{"compound": "trigonal strontium magnesium antimonide (SrMg5Sb4)", "space_group": "P-3m1", "system": "hole-type charge carriers", "method": "r²SCAN with spin–orbit coupling", "remark": "The undoped crystal's own electrons and holes change the coefficient by 10 μV/K or more up to 10¹⁸ per cm³ at 600 K and up to 10¹⁹ at 900 K, and the second set's often at heavier doping and lower temperature too. Those values hang on the gap, and on giving electrons and holes the same relaxation time. r2SCAN usually makes a gap too narrow. HSE06 gives these bands a gap of 0.71 eV", "highest power factor over relaxation time (with a coefficient of at least 100 microvolt per K, 300 K) [×10¹⁰ W/(m K² s)]": 2.8}
{"compound": "trigonal cadmium zinc selenide (CdZnSe2)", "space_group": "P3m1", "system": "hole-type charge carriers", "method": "HSE06 with spin–orbit coupling", "highest power factor over relaxation time (with a coefficient of at least 100 microvolt per K, 300 K) [×10¹⁰ W/(m K² s)]": 3.8}
{"compound": "rhombohedral barium tin fluoride (BaSnF6)", "space_group": "R-3", "system": "electrons in the conduction band", "method": "HSE06 with spin–orbit coupling", "highest power factor over relaxation time (300 K) [×10¹⁰ W/(m K² s)]": 3.2, "highest power factor over relaxation time (600 K) [×10¹⁰ W/(m K² s)]": 8.8, "highest power factor over relaxation time (900 K) [×10¹⁰ W/(m K² s)]": 15}
{"compound": "HgIn4P4S", "space_group": "R3m", "system": "electrons", "method": "HSE06 with spin–orbit coupling", "highest power factor over relaxation time (300 K) [×10¹⁰ W/(m K² s)]": 1.2, "highest power factor over relaxation time (600 K) [×10¹⁰ W/(m K² s)]": 3.2, "highest power factor over relaxation time (900 K) [×10¹⁰ W/(m K² s)]": 5.7}
{"compound": "orthorhombic BaAgScSe2S", "space_group": "Cmcm", "system": "hole-type charge carriers", "method": "HSE06 with spin–orbit coupling", "highest power factor over relaxation time (with a coefficient of at least 100 microvolt per K, 300 K) [×10¹⁰ W/(m K² s)]": 3.7}
{"compound": "orthorhombic Li2CdSiS4", "space_group": "Pmn21", "system": "electrons in the conduction band", "method": "HSE06 with spin–orbit coupling", "highest power factor over relaxation time (with a coefficient of at least 100 microvolt per K, 300 K) [×10¹⁰ W/(m K² s)]": 2.5, "highest power factor over relaxation time (with a coefficient of at least 100 microvolt per K, 600 K) [×10¹⁰ W/(m K² s)]": 6.9, "highest power factor over relaxation time (with a coefficient of at least 100 microvolt per K, 900 K) [×10¹⁰ W/(m K² s)]": 25}
{"compound": "orthorhombic Ba2SrCaSb2O", "space_group": "Immm", "system": "electrons in the conduction band", "method": "HSE06 with spin–orbit coupling", "highest power factor over relaxation time (300 K) [×10¹⁰ W/(m K² s)]": 2.6, "highest power factor over relaxation time (600 K) [×10¹⁰ W/(m K² s)]": 6.9, "highest power factor over relaxation time (900 K) [×10¹⁰ W/(m K² s)]": 12}
{"compound": "triclinic RbVO2(IO3)2", "space_group": "P-1", "system": "electrons in the conduction band", "method": "HSE06 with spin–orbit coupling", "remark": "The electrons are so heavy that they may hop rather than move in bands, which the calculation assumes", "highest power factor over relaxation time (300 K) [×10¹⁰ W/(m K² s)]": 6.4, "highest power factor over relaxation time (600 K) [×10¹⁰ W/(m K² s)]": 7.8, "highest power factor over relaxation time (900 K) [×10¹⁰ W/(m K² s)]": 7.8}
{"compound": "Tl3VO4", "space_group": "Imm2", "system": "holes", "method": "r²SCAN with spin–orbit coupling", "highest power factor over relaxation time (with a coefficient of at least 100 microvolt per K, 300 K) [×10¹⁰ W/(m K² s)]": 9.3}
{"compound": "orthorhombic calcium tin oxide (Ca3Sn2O7)", "space_group": "Cmc21", "system": "electrons in the conduction band", "method": "HSE06 with spin–orbit coupling", "highest power factor over relaxation time (300 K) [×10¹⁰ W/(m K² s)]": 2.7, "highest power factor over relaxation time (600 K) [×10¹⁰ W/(m K² s)]": 7.5, "highest power factor over relaxation time (900 K) [×10¹⁰ W/(m K² s)]": 13}
{"compound": "Mg4P6N12Se", "space_group": "I-43m", "system": "electrons", "method": "r²SCAN with spin–orbit coupling", "highest power factor over relaxation time (300 K) [×10¹⁰ W/(m K² s)]": 2.8, "highest power factor over relaxation time (600 K) [×10¹⁰ W/(m K² s)]": 7.4, "highest power factor over relaxation time (900 K) [×10¹⁰ W/(m K² s)]": 17}
{"compound": "monoclinic mercury beryllium telluride (HgBeTe2)", "space_group": "Cm", "system": "electrons in the conduction band", "method": "r²SCAN with spin–orbit coupling", "remark": "The undoped crystal's own electrons and holes change the coefficient by 10 μV/K or more up to 10¹⁸ per cm³ at 900 K, and the second set's often at heavier doping and lower temperature too. Those values hang on the gap, and on giving electrons and holes the same relaxation time. r2SCAN usually makes a gap too narrow. HSE06 gives these bands a gap of 1.37 eV", "highest power factor over relaxation time (300 K) [×10¹⁰ W/(m K² s)]": 14, "highest power factor over relaxation time (600 K) [×10¹⁰ W/(m K² s)]": 41, "highest power factor over relaxation time (900 K) [×10¹⁰ W/(m K² s)]": 67}
{"compound": "monoclinic lanthanum yttrium chromium nitride (LaYCrN4)", "space_group": "P21/m", "system": "hole-type charge carriers", "method": "HSE06 with spin–orbit coupling", "highest power factor over relaxation time (300 K) [×10¹⁰ W/(m K² s)]": 9.9, "highest power factor over relaxation time (600 K) [×10¹⁰ W/(m K² s)]": 19, "highest power factor over relaxation time (900 K) [×10¹⁰ W/(m K² s)]": 24}
{"compound": "orthorhombic rubidium platinum sulfide (Rb2Pt3S4)", "space_group": "Fmmm", "system": "electrons in the conduction band", "method": "HSE06 with spin–orbit coupling", "highest power factor over relaxation time (300 K) [×10¹⁰ W/(m K² s)]": 18, "highest power factor over relaxation time (600 K) [×10¹⁰ W/(m K² s)]": 36, "highest power factor over relaxation time (900 K) [×10¹⁰ W/(m K² s)]": 41}
{"compound": "orthorhombic Ca3GeO", "space_group": "Pnma", "system": "hole-type charge carriers", "method": "HSE06 with spin–orbit coupling", "highest power factor over relaxation time (with a coefficient of at least 100 microvolt per K, 600 K) [×10¹⁰ W/(m K² s)]": 21}
{"compound": "tetragonal CuHg2BS4", "space_group": "I-4", "system": "electrons in the conduction band", "method": "HSE06 with spin–orbit coupling", "highest power factor over relaxation time (300 K) [×10¹⁰ W/(m K² s)]": 4.6, "highest power factor over relaxation time (600 K) [×10¹⁰ W/(m K² s)]": 15, "highest power factor over relaxation time (900 K) [×10¹⁰ W/(m K² s)]": 28}